{"formula": "BaMg2N2", "sg": "P-3m1", "xc": "HSE06", "calculated band gap [eV]": 1.94}
{"formula": "a-Si–Y–B–O–N (28.2 at.% Si, 8.3 at.% Y, 5 at.% B, 23.4 at.% O and 35.2 at.% N)", "xc": "r2SCAN+rVV10", "remark": "a learned potential made the glass", "electronic dielectric constant": 3.58, "static dielectric constant": 9.01}